compound; space group; theory; elastic modulus C44 [GPa]; Poisson's ratio (Voigt–Reuss–Hill average); speed of sound (longitudinal, polycrystalline) [km s⁻¹]; v_t (polycrystal) [km s⁻¹]; Debye temperature from elastic wave velocities [K]
Ba3Au2Zn2P4; P-3m1; MACE-MPA-0 (machine-learned potential); 29.35; 0.280; 3.954; 2.184; 249.1